Simulation summary

Task: estimate the r²SCAN result for Ca₂RhSi₂ (C2/m, monoclinic).
Answer: cell volume 411.2 Å³ and number of formula units Z 4

Q: What does r²SCAN give for Mg₃Pd₂Ag₂ (C2/m, monoclinic)?
A: The cell volume (Z = 2) is 232.8 Å³.

Q: What does r²SCAN give for MgGe₂S₂Se (Immm, orthorhombic)?
A: The cell volume is 241.1 Å³ and the number of formula units Z is 2.

Task: estimate the r²SCAN+U result for Sr₂CuO₂(CO₃) (I-42m, tetragonal).
Answer: cell volume (36 atoms) 460.1 Å³

Q: What does PBEsol give for Rb₂Al₂Se₃S (P1, triclinic)?
A: The cell volume is 240.6 Å³ and the number of formula units Z is 1.

Task: estimate the r²SCAN+rVV10 result for MgZr₂SnO₆ (P6₃/mcm, hexagonal).
Answer: cell volume (20 atoms) 297.0 Å³

Task: estimate the revPBE+D3 result for CsTi3Bi5 (P6/mmm).
Answer: cell volume (Z = 1) 256.8 Å³

Q: What does PBEsol give for Ca2AlC4 (I4/mmm)?
A: The cell volume is 193.5 Å³ and the number of atoms in the cell is 14.

Task: estimate the r²SCAN+U result for Cr₂F₇ (C2/c, monoclinic).
Answer: cell volume 481.0 Å³ and number of atoms in the cell 36

Task: estimate the PBEsol result for SrY4Se5 (R-3m).
Answer: cell volume (hexagonal axes, 30 atoms) 724.2 Å³ and volume per atom 24.14 Å³

Task: estimate the r²SCAN result for WFe₄Ni₁₅ (P4/mmm, tetragonal).
Answer: cell volume 220.4 Å³ and number of atoms in the cell 20

Q: What does PBE give for CsPt (P63/mmc)?
A: The cell volume is 152.2 Å³, the number of atoms in the cell is 4 and the volume per atom is 38.04 Å³.

Q: What does MS2 give for Sr₂FeRuO₆ (Fm-3m, cubic)?
A: The cell volume (Z = 4) is 484.0 Å³ and the volume per atom is 12.10 Å³.

Q: What does vdW-DF2 give for cubic Laves phase LuAl2 (Fd-3m)?
A: The cell volume is 476.6 Å³ and the number of formula units Z is 8.

Task: estimate the PBEsol result for ordered Cd₀.₅Zn₀.₅S₀.₅Se₀.₅ (P6₃mc, hexagonal).
Answer: cell volume (8 atoms) 188.1 Å³

Task: estimate the r²SCAN result for PbGdCuS₃ (Cmcm, orthorhombic).
Answer: cell volume 530.2 Å³ and number of atoms in the cell 24

Q: What does MACE-MPA-0 (machine-learned potential) give for ordered Ge₀.₅Si₀.₅O₂ (P2₁, monoclinic)?
A: The cell volume (12 atoms) is 198.0 Å³.

Task: estimate the r²SCAN result for FeCo14Ge (P4/mmm).
Answer: cell volume (16 atoms) 177.0 Å³

Q: What does PBEsol give for ScAlSe₂O₆F₂ (Pm, monoclinic)?
A: The cell volume (12 atoms) is 156.4 Å³ and the volume per atom is 13.03 Å³.

Q: What does PBEsol give for La₄Al₃ (R-3, rhombohedral)?
A: The cell volume (hexagonal axes) is 1137 Å³ and the number of atoms in the cell is 42.

Task: estimate the BLYP result for Ag3WO3F3 (R3).
Answer: cell volume (hexagonal axes, Z = 3) 475.7 Å³ and volume per atom 15.86 Å³

Task: estimate the r²SCAN result for CdGeNAs (P3m1, trigonal).
Answer: cell volume (4 atoms) 77.74 Å³ and volume per atom 19.43 Å³

Q: What does PBEsol give for FeCo₂Ni₅ (Pm, monoclinic)?
A: The cell volume (8 atoms) is 83.70 Å³ and the volume per atom is 10.46 Å³.

Q: What does PBE+U give for CsV₃SbO₉ (Pmn2₁, orthorhombic)?
A: The cell volume is 379.4 Å³ and the number of atoms in the cell is 28.

Task: estimate the r²SCAN result for MgIn2Ge2 (P-3m1).
Answer: cell volume 117.0 Å³ and number of formula units Z 1

Task: estimate the PBEsol result for gamma-SnF₂.
Answer: cell volume 208.7 Å³ and number of formula units Z 4

Q: What does PET-OMat-S+D3(BJ) (machine-learned potential) give for NaSnAs (P63mc)?
A: The cell volume (6 atoms) is 158.4 Å³ and the volume per atom is 26.40 Å³.

Task: estimate the r²SCAN result for La3O3S (R-3).
Answer: cell volume (hexagonal axes, 42 atoms) 886.2 Å³

Task: estimate the PBEsol result for Os₆Al₂C (P4/mmm, tetragonal).
Answer: cell volume 120.9 Å³, number of formula units Z 1 and volume per atom 13.43 Å³

Q: What does HSE06 give for Sc3PdGa3Ge2 (P-62m)?
A: The cell volume is 157.0 Å³, the number of formula units Z is 1 and the volume per atom is 17.44 Å³.

Q: What does r²SCAN give for LaMnCoGe₂ (I-4m2, tetragonal)?
A: The cell volume (Z = 2) is 184.3 Å³.

Q: What does r²SCAN+D4 give for Cu₂SbPS₈ (C2, monoclinic)?
A: The cell volume is 599.3 Å³, the number of atoms in the cell is 24 and the volume per atom is 24.97 Å³.